- SnGe4O9 (#5): DFT-r2SCAN high-frequency dielectric constant 3.73, lattice contribution to the static dielectric constant 15.9, refractive index 1.93, double refraction 0.081, R (below E_g) 0.101, electronic polarizability volume 20.4 Å³ per formula unit
- Ti6InBi (#187): MACE-MPA-0 (machine-learned potential) (remark: without LO-TO splitting) highest-frequency Γ mode without LO–TO splitting 194 1/cm